Calculated properties

GaZnMg (No. 107) | PET-OMat-S (machine-learned potential) (remark: doubtful: it relaxed to a cell whose proportions differ from the given one's by over 8%) | conventional cell volume: 111.2 Å³ | number of atoms in the cell: 6
LuCsO$_{2}$ (No. 122) | r²SCAN | unit cell volume (Z = 4): 363.5 Å³ | volume per atom: 22.72 Å³
In$_{2}$AlRh (No. 62) | PBEsol | unit-cell volume (Z = 4): 306.1 Å³
Rb$_{2}$Cs$_{2}$Se (No. 166) | r²SCAN | cell volume V (hexagonal axes, Z = 3): 1004 Å³ | volume per atom: 66.92 Å³
cubic SnNd8Ag7Cs16Br48 (Fm-3m) | HSEsol | cell volume V (320 atoms): 11740 Å³
AlCuAgMn (No. 216) | PBEsol | conventional cell volume: 225.2 Å³ | number of formula units Z: 4 | volume per atom: 14.08 Å³
Ge$_{3}$Si$_{5}$ (No. 35) | GFN1-xTB (tight binding) | conventional cell volume (16 atoms): 365.1 Å³
Yb$_{2}$SrF$_{6}$ (No. 174) | r2SCAN+rVV10 | unit-cell volume (9 atoms): 117.7 Å³ | volume per atom: 13.08 Å³
Sr$_{2}$BaF (No. 227) | r2SCAN+rVV10 | cell volume: 1457 Å³ | number of formula units Z: 8
Y2RuCo3 (R-3m) | PBEsol | unit-cell volume (hexagonal axes, Z = 3): 273.0 Å³
indium oxyhydroxide (No. 31) | optB86b-vdW | volume of the conventional unit cell (Z = 2): 81.28 Å³ | volume per atom: 10.16 Å³
bcc tantalum metal | MS-B86bl | cell volume: 35.50 Å³ | number of atoms in the cell: 2
Al$_{3}$CuIrAg (No. 10) | r²SCAN | cell volume V (6 atoms): 101.9 Å³
SnCoMn$_{2}$ (No. 216) | PBEsol (remark: doubtful) | unit cell volume (Z = 4): 207.2 Å³
AuMg$_{3}$ (No. 59) | r²SCAN | cell volume: 150.9 Å³ | number of formula units Z: 2
La3RuAu2 (Cmmm) | r²SCAN | conventional cell volume (Z = 4): 609.1 Å³ | volume per atom: 25.38 Å³
GaNbF8 (Cmmm) | r2SCAN+rVV10 | unit cell volume (Z = 2): 242.2 Å³ | volume per atom: 12.11 Å³
Zn$_{2}$OCl$_{2}$ (No. 70) | PBEsol | unit cell volume: 665.8 Å³ | number of formula units Z: 8
Zr$_{2}$S$_{3}$Te (No. 6) | HSE06+D3(BJ) | conventional cell volume: 141.1 Å³ | number of formula units Z: 1
CuTh$_{2}$P$_{3}$O$_{12}$ (No. 15) | r²SCAN | unit-cell volume: 998.6 Å³ | number of formula units Z: 4
HfTiCrN$_{3}$ (No. 156) | PBEsol | cell volume (Z = 1): 58.15 Å³
B2 PdCu | SevenNet-0 (machine-learned potential) | unit cell volume (2 atoms): 27.42 Å³
SrNaPO$_{4}$ (No. 62) | r²SCAN | unit-cell volume (Z = 4): 371.6 Å³ | volume per atom: 13.27 Å³
Mg6Ni (P-1) | r²SCAN | conventional cell volume (14 atoms): 274.4 Å³